DFT results

DFT (r2SCAN) predicts that ReCdO<sub>4</sub>I [C2/m] has a cell volume V (Z = 4) of 651.6 Å³.
DFT (r2SCAN) predicts that the scandium gallium chromium oxide Sc<sub>11</sub>Ga<sub>20</sub>CrO<sub>48</sub> [P1] has a cell volume of 855.2 Å³ and a number of formula units Z of 1.